Simulation summary

β′-AuZn; revPBE; volume of the unit cell (2 atoms): 33.25 Å³
VMo3 [Immm, no. 71]; r²SCAN; unit cell volume (8 atoms): 120.0 Å³
C8H6AgNO2 [P21/c]; r²SCAN+rVV10; cell volume V (72 atoms): 697.0 Å³; volume per atom: 9.680 Å³
In8Se7S [P3m1, no. 156]; PBE+D3(BJ); unit cell volume: 462.8 Å³; number of formula units Z: 1